GaSnO₂Cl (P2₁/m); r²SCAN+rVV10; minimum Ga–O interatomic distance: 1.90 Å; minimum Ga–Cl interatomic distance: 2.15 Å; minimum Sn–O interatomic distance: 2.24 Å
Na3Y3HfS8 (R-3m); r2SCAN; minimum Hf–S interatomic distance: 2.58 Å; minimum Y–S interatomic distance: 2.73 Å; minimum Na–S interatomic distance: 2.89 Å
Ba₃Pt₂Zn (Pnma); r2SCAN; minimum Pt–Zn interatomic distance: 2.56 Å; minimum Ba–Pt interatomic distance: 3.17 Å
KLi₂Pu₂O₇ (C2/m); r2SCAN; minimum Pu–O interatomic distance: 1.92 Å; minimum Li–O interatomic distance: 1.98 Å; minimum K–O interatomic distance: 2.85 Å
Co2FeAl (P4/mmm); r2SCAN; minimum Co–Fe interatomic distance: 2.43 Å; minimum Co–Al interatomic distance: 2.49 Å
SrScBi (I4/mmm); r²SCAN+rVV10; minimum Sc–Bi interatomic distance: 3.16 Å; minimum Sr–Bi interatomic distance: 3.41 Å
Sc₆TeSe₃ (P2₁/m); r2SCAN; minimum Sc–Se interatomic distance: 2.63 Å; minimum Sc–Te interatomic distance: 2.90 Å
Ca2CoFeO6 (P-1); r²SCAN+U; minimum Co–O interatomic distance: 1.83 Å; minimum Fe–O interatomic distance: 1.86 Å; minimum Ca–O interatomic distance: 2.31 Å
Sr₂Ca₅Ag₂ (Cmce); r2SCAN; nearest-neighbour Ag–Ag distance: 2.82 Å; minimum Ca–Ag interatomic distance: 3.17 Å; minimum Sr–Ca interatomic distance: 4.09 Å
VIr₈ (I4/mmm); r2SCAN; nearest-neighbour Ir–Ir distance: 2.64 Å; minimum V–Ir interatomic distance: 2.67 Å
Au₁₄SnSb (Amm2); r2SCAN; minimum Au–Sb interatomic distance: 2.76 Å; minimum Au–Sn interatomic distance: 2.76 Å; nearest-neighbour Au–Au distance: 2.78 Å
Cs₂NaNiBr₆ (P3̄m1); r²SCAN+U+rVV10; minimum Ni–Br interatomic distance: 2.54 Å; minimum Na–Br interatomic distance: 2.83 Å; minimum Cs–Br interatomic distance: 3.69 Å